Q: What does PBE+U give for SrEu2Au2 in R-3?
A: The unit cell volume (hexagonal axes, Z = 9) is 1477 Å³ and the volume per atom is 32.83 Å³.

Task: estimate the HSE12s result for HfMnPt2 in I4/mmm.
Answer: unit cell volume 132.7 Å³ and number of formula units Z 2

Task: estimate the r²SCAN result for Ti3NbB4 in Cm.
Answer: unit cell volume (Z = 2) 172.7 Å³

Task: estimate the WC result for NaSn3 in Pm-3m.
Answer: unit cell volume 104.8 Å³, number of atoms in the cell 4 and volume per atom 26.20 Å³

Task: estimate the r²SCAN result for La3RuPb in P63/mmc.
Answer: unit cell volume (Z = 2) 301.7 Å³

Task: estimate the PET-OMat-S (machine-learned potential) result for PbSnSSe in P4/mmm.
Answer: unit cell volume 110.2 Å³ and number of atoms in the cell 4

Q: What does GGA-PBEsol give for MgZnSe2 in P3m1?
A: The unit cell volume is 96.77 Å³ and the number of atoms in the cell is 4.

Task: estimate the BLYP result for cubic perovskite rubidium zinc fluoride in Pm-3m.
Answer: unit cell volume (5 atoms) 75.07 Å³ and volume per atom 15.01 Å³

Task: estimate the PET-OMat-S (machine-learned potential) result for W2TeO9 in Cmmm.
Answer: unit cell volume (Z = 2) 369.3 Å³

Task: estimate the MACE-MPA-0 (machine-learned potential) result for YCoBN in P4/nmm.
Answer: unit cell volume 89.61 Å³, number of atoms in the cell 8 and volume per atom 11.20 Å³

Q: What does GGA-PBEsol give for gallium(III) arsenide?
A: The unit cell volume is 181.4 Å³, the number of formula units Z is 4 and the volume per atom is 22.68 Å³.

Task: estimate the MACE-MPA-0 (machine-learned potential) result for matlockite-type BaFBr.
Answer: unit cell volume (6 atoms) 159.4 Å³